First-principles data

[r2SCAN+rVV10] YbRe2O8 (space group P-3m1): exfoliation energy = 26.4 meV/Å², exfoliation energy = 81 meV/atom, layer ionisation energy = 5.03 eV
[r2SCAN+rVV10] Ba6IrO2 (space group C2/c): exfoliation energy = 29.7 meV/Å², exfoliation energy = 171 meV/atom, layer states at Fermi level = 0.84 per eV per atom, layer work function = 2.45 eV, layer thickness between outermost nuclei = 3.46 Å
[r2SCAN+rVV10] C12H8N2NaO8P (space group P-1): exfoliation energy = 15.8 meV/Å², exfoliation energy = 16 meV/atom, layer ionisation energy = 6.10 eV, layer electron affinity = 3.38 eV
[r2SCAN+D4] Hg3Bi2Sb2 (space group R-3m): exfoliation energy = 32.0 meV/Å², exfoliation energy without the dispersion term = 18.7 meV/Å²
[r2SCAN+rVV10] BiScS2 (space group P3m1): exfoliation energy = 61.7 meV/Å², exfoliation energy = 177 meV/atom, exfoliation energy without relaxing the layer = 75.1 meV/Å², exfoliation energy from a better stacking = 68.1 meV/Å², layer states at Fermi level = 0.14 per eV per atom
[r2SCAN+rVV10] BiS2 (bismuth disulfide) (space group P21/m): exfoliation energy = 32.6 meV/Å², exfoliation energy without the dispersion term = 16.8 meV/Å²
[r2SCAN+rVV10] ZrSnF6 (space group Cmme): exfoliation energy = 23.8 meV/Å², exfoliation energy = 63 meV/atom, exfoliation energy without relaxing the layer = 42.3 meV/Å²
[r2SCAN+rVV10] AuAsTe2 (space group P2): exfoliation energy = 24.7 meV/Å², exfoliation energy = 168 meV/atom, layer ionisation energy = 4.79 eV
[r2SCAN+rVV10] ordered ZrTe0.5Se1.5 (space group Cc): exfoliation energy = 16.1 meV/Å², exfoliation energy = 69 meV/atom, exfoliation energy from a better stacking = 18.5 meV/Å², layer step in vacuum level = 0.01 eV
[optB86b-vdW] Sb2TeS2 (space group R3m): exfoliation energy = 25.5 meV/Å²